crystal & symmetry & system & theory & remark & result \\
\hline
AgHf$_2$Mn & P4/mmm, no. 123 & - & r²SCAN & metallic, and in good metals electrons carry most of the heat & Pugh's ratio B/G 2.82; longitudinal acoustic velocity 4.08 km s⁻¹; shear wave velocity 2.00 km s⁻¹; mean sound velocity v$_m$ 2.25 km s⁻¹; Debye temperature 257 K; minimum phonon thermal conductivity 0.66 W m-1 K-1 \\
CaCu2Al5 & Immm & (103) surface, ending in Cu over 2 Al & r²SCAN & - & direction-averaged surface stress (tensile positive) 1.2 N/m \\